We ran a model fitted to full electron-phonon transport (PBEsol, on bands fitted to HSE06's) on TbHBr$_2$ [P6$_3$/mmc] and found that its optimal orientation-averaged n-type S²σ from a model fitted to full e-ph matrix elements is 8.3 μW/(cm K²).
When ordered Mg$_{0.5}$Zn$_{0.5}$S [Pna2$_1$] (carriers: electrons) is calculated with a model fitted to full electron-phonon transport (PBEsol, on bands fitted to HSE06's), the optimal orientation-averaged n-type S²σ from a model fitted to full e-ph matrix elements is 3.6 μW/(cm K²).
When ErCsO$_2$ [P6$_3$/mmc] is calculated with a model fitted to full electron-phonon transport (PBEsol, on bands fitted to HSE06's), the optimal orientation-averaged n-type S²σ from a model fitted to full e-ph matrix elements is 6.2 μW/(cm K²).
When GaCu$_2$BS$_4$ [I-4] is calculated with a model fitted to full electron-phonon transport (PBEsol, on bands fitted to HSE06's), the optimal orientation-averaged n-type S²σ from a model fitted to full e-ph matrix elements is 14 μW/(cm K²).